Computed values

* cubic barium zirconate (Pm-3m): rigid-ion Morse (force field) volume of the conventional unit cell (5 atoms) 73.89 Å³, volume per atom 14.78 Å³
* Pt7Ni4 (P-1): PET-OMat-S (machine-learned potential) volume of the conventional unit cell 154.5 Å³, number of formula units Z 1, volume per atom 14.04 Å³
* YScPb (I4/mmm): PBE volume of the conventional unit cell (12 atoms) 330.2 Å³
* W2C (Pbcn): PBE volume of the conventional unit cell 151.6 Å³, number of formula units Z 4, volume per atom 12.64 Å³